Computed values

Within r²SCAN+rVV10 with HSE06 band edges, Fddd Sc2Te3(001) on P63mc CuI(11-20) is found to have a VBM of the film relative to the substrate of 0.92 eV and a CBM of the film relative to the substrate of -1.34 eV. a ScNiBi(110)/K$_{2}$S(110) stack was studied in r²SCAN+rVV10 with HSE06 band edges, where its VBM of the film relative to the substrate equals 3.37 eV and its CBM of the film relative to the substrate equals 0.22 eV. Within r²SCAN+rVV10 with HSE06 band edges, a CuRhO$_{2}$(01$\bar{1}$2)/LiO(10$\bar{1}$2) stack is found to have a VBM of the film relative to the substrate of 0.800 eV and a CBM of the film relative to the substrate of -1.27 eV. Fm-3m CaS(100) on P-4m2 InGaAs2(001) [zincblende (100)], fit 2 was studied in r²SCAN+rVV10 with HSE06 band edges, where its VBM of the film relative to the substrate equals -2.14 eV and its CBM of the film relative to the substrate equals 0.696 eV. Within r²SCAN+rVV10 with HSE06 band edges, a ferroelectric orthorhombic HfO$_{2}$(210)/SiSe$_{2}$(100) stack is found to have a VBM of the film relative to the substrate of -1.16 eV and a CBM of the film relative to the substrate of 2.22 eV. Within r²SCAN+rVV10 with HSE06 band edges, a Ba$_{2}$Bi$_{2}$O$_{5}$(100)/LaCuO$_{2}$(01$\bar{1}$2) stack is found to have a VBM of the film relative to the substrate of -0.10 eV and a CBM of the film relative to the substrate of -1.19 eV. Within r²SCAN+rVV10 with HSE06 band edges, P63mc CdS(10-10) on R-3m CaGa2As2(11-20) is found to have a VBM of the film relative to the substrate of -2.61 eV and a CBM of the film relative to the substrate of -0.82 eV. Within r²SCAN+rVV10 with HSE06 band edges, P63/mmc MoS2(0001) on P-3m1 ZrSe2(0001) is found to have a VBM of the film relative to the substrate of 0.0144 eV and a CBM of the film relative to the substrate of 0.615 eV. Within r²SCAN+rVV10 with dielectric-dependent hybrid r²SCAN band edges, an AlP(111)A/GaAs(111)B stack, fit 3 (remark: not checked against measurements) is found to have a VBM of the film relative to the substrate of -1.36 eV. a PbS(100)/Ga$_{2}$Te$_{5}$(121) stack was studied in r²SCAN+rVV10 with HSE06 band edges, where its VBM of the film relative to the substrate equals 0.78 eV. Within r²SCAN+rVV10 with dielectric-dependent hybrid r²SCAN band edges, I-42d CuAlSe2(110) on I-42d ZnSnP2(110) (remark: not checked against measurements) is found to have a VBM of the film relative to the substrate of -0.34 eV and a CBM of the film relative to the substrate of 0.44 eV. Within r²SCAN+rVV10 with dielectric-dependent hybrid r²SCAN band edges, a CuInTe$_{2}$(110)/ZnSnSb$_{2}$(110) stack (remark: not checked against measurements) is found to have a VBM of the film relative to the substrate of -0.31 eV and a CBM of the film relative to the substrate of 0.15 eV. a cubic ZnS(110)/Si$_{3}$Ge(112) [diamond structure (110)] stack was studied in r²SCAN+rVV10 with dielectric-dependent hybrid r²SCAN band edges (remark: not checked against measurements), where its VBM of the film relative to the substrate equals -2.19 eV and its CBM of the film relative to the substrate equals 0.97 eV. an AlInN$_{2}$(100) [wurtzite (11-20)]/GaAs(110) stack was studied in r²SCAN+rVV10 with HSE06 band edges, where its VBM of the film relative to the substrate equals -1.17 eV and its CBM of the film relative to the substrate equals 0.0359 eV. a Ca$_{2}$ZnN$_{2}$(001)/SrTiO$_{3}$(100) stack was studied in r²SCAN+rVV10 with HSE06 band edges, where its VBM of the film relative to the substrate equals 1.94 eV and its CBM of the film relative to the substrate equals 0.206 eV. P63mc CdSe(0001)A on P63/mmc MoS2(0001), fit 2 was studied in r²SCAN+rVV10 with HSE06 band edges, where its VBM of the film relative to the substrate equals 0.361 eV and its CBM of the film relative to the substrate equals 0.373 eV. Within r²SCAN+rVV10 with HSE06 band edges, a NaI(100)/Li$_{2}$CN$_{2}$(101) stack is found to have a VBM of the film relative to the substrate of -0.322 eV and a CBM of the film relative to the substrate of -0.772 eV. a K$_{2}$S$_{3}$(010)/MnSe(100) stack was studied in r²SCAN+rVV10 with HSE06 band edges, where its VBM of the film relative to the substrate equals -1.39 eV and its CBM of the film relative to the substrate equals -1.22 eV. Within r²SCAN+rVV10 with HSE06 band edges, a rhombohedral LaAlO$_{3}$(11$\bar{2}$0)/PbSe(110) stack is found to have a VBM of the film relative to the substrate of -2.64 eV. Within r²SCAN+rVV10 with HSE06 band edges, a Se(10$\bar{1}$0)/BaSnO$_{3}$(100) stack is found to have a VBM of the film relative to the substrate of 1.05 eV and a CBM of the film relative to the substrate of 0.04 eV. an AlTaO$_{4}$(010)/CaO$_{2}$(001) stack was studied in r²SCAN+rVV10 with HSE06 band edges, where its VBM of the film relative to the substrate equals -0.23 eV and its CBM of the film relative to the substrate equals -0.35 eV. Within r²SCAN+rVV10 with HSE06 band edges, a PtS(101)/CsAu(110) stack is found to have a VBM of the film relative to the substrate of -0.184 eV and a CBM of the film relative to the substrate of 0.313 eV. Within r²SCAN+rVV10 with HSE06 band edges, a BeAl$_{2}$O$_{4}$(100)/ZnCN$_{2}$(100) stack is found to have a VBM of the film relative to the substrate of 0.168 eV and a CBM of the film relative to the substrate of 3.65 eV. Within r²SCAN+rVV10 with HSE06 band edges, a Ge(110)/SrNb$_{2}$O$_{6}$(010) stack is found to have a VBM of the film relative to the substrate of 4.28 eV and a CBM of the film relative to the substrate of 0.44 eV. Within r²SCAN+rVV10 with HSE06 band edges, Pm-3m K3AuO(110) on I-42d CuGaS2(110) is found to have a VBM of the film relative to the substrate of 0.780 eV and a CBM of the film relative to the substrate of 0.00364 eV. a GeSe(100)/MgS(100) stack was studied in r²SCAN+rVV10 with HSE06 band edges, where its VBM of the film relative to the substrate equals 1.22 eV and its CBM of the film relative to the substrate equals -1.28 eV. Within r²SCAN+rVV10 with HSE06 band edges, a K$_{3}$AuO(110)/AlF$_{3}$(01$\bar{1}$2) stack is found to have a VBM of the film relative to the substrate of 9.29 eV and a CBM of the film relative to the substrate of -0.05 eV. an InP(100)/CdGeAs$_{2}$(100) stack, fit 3 was studied in r²SCAN+rVV10 with dielectric-dependent hybrid r²SCAN band edges (remark: not checked against measurements), where its VBM of the film relative to the substrate equals -0.51 eV and its CBM of the film relative to the substrate equals 0.57 eV. Within r²SCAN+rVV10 with HSE06 band edges, a CaCrO$_{4}$(100)/CuGaS$_{2}$(101) stack is found to have a VBM of the film relative to the substrate of -2.79 eV and a CBM of the film relative to the substrate of -1.42 eV. Within r²SCAN+rVV10 with HSE06 band edges, a rhombohedral MoS$_{2}$(0001)/AgInSe$_{2}$(103) stack is found to have a VBM of the film relative to the substrate of 0.347 eV and a CBM of the film relative to the substrate of 0.876 eV. a LiZnN(110)/Sc$_{2}$O$_{3}$(110) stack was studied in r²SCAN+rVV10 with HSE06 band edges, where its VBM of the film relative to the substrate equals 2.32 eV and its CBM of the film relative to the substrate equals -1.47 eV. Within r²SCAN+rVV10 with HSE06 band edges, a RuAl$_{2}$(101)/CaBr$_{2}$(100) stack is found to have a VBM of the film relative to the substrate of 3.28 eV and a CBM of the film relative to the substrate of -2.01 eV.